Calculated properties

formula, symmetry, functional, result
TlRhUSe₃, "Cmcm, orthorhombic", r²SCAN+rVV10, energy above the convex hull 51 meV per atom; cohesive energy per atom 4.64 eV/atom; density of states at the Fermi level 0.35 per eV per atom; band-structure Sommerfeld coefficient γ_band 4.92 mJ/(mol K²); density 8.81 g/cm^3; formation energy with SOC -0.909 eV/atom
Sc₁₂Mg₃Zr, "P4/mmm, tetragonal", DFT-r2SCAN, energy above the convex hull 56 meV per atom; cohesive energy per atom 3.66 eV/atom; density of states at the Fermi level 0.91 per eV per atom; band-structure Sommerfeld coefficient γ_band 34.4 mJ/(mol K²); density 2.99 g/cm^3